{"compound": "Zn2Fe6BN", "space_group": "P4/mmm, #123", "method": "r2SCAN meta-GGA", "remark": "another spin order may be lower", "total magnetic moment per formula unit [μB]": 13.87}
{"compound": "CdTi2N", "space_group": "C2/m, #12", "method": "r2SCAN meta-GGA", "total magnetic moment per formula unit [μB]": 0.00}
{"compound": "PbCoSi", "space_group": "F-43m, #216", "method": "r2SCAN meta-GGA", "total magnetic moment per formula unit [μB]": 0.00}
{"compound": "MnPt5", "space_group": "Cmmm", "method": "r2SCAN meta-GGA", "total magnetic moment per formula unit [μB]": 5.18}
{"compound": "MgCu2Y2S5", "space_group": "I4/mmm, #139", "method": "r²SCAN+rVV10", "total magnetic moment per formula unit [μB]": 0.00}
{"compound": "Al2TiY3O9", "space_group": "P-3m1, #164", "method": "DFT (PBEsol)", "total magnetic moment per formula unit [μB]": 0.39}
{"compound": "Ni2CaC", "space_group": "P6_422, #181", "method": "r2SCAN meta-GGA", "total magnetic moment per formula unit [μB]": 0.00}
{"compound": "TaAu2CuSe4", "space_group": "P-42m, #111", "method": "r²SCAN+D4", "total magnetic moment per formula unit [μB]": 0.00}
{"compound": "LiTi2Ni6O13", "space_group": "R-3", "method": "r2SCAN meta-GGA", "remark": "another spin order may be lower", "total magnetic moment per formula unit [μB]": 7.00}
{"compound": "Rb2FeCl6", "space_group": "I4/mmm", "method": "DFT (PBE)", "total magnetic moment per formula unit [μB]": 4.00}
{"compound": "In4As2Se3", "space_group": "P1, #1", "method": "r²SCAN+rVV10", "total magnetic moment per formula unit [μB]": 0.00}
{"compound": "Cd2LuYb", "space_group": "Fm-3m, #225", "method": "r2SCAN meta-GGA", "total magnetic moment per formula unit [μB]": 0.00}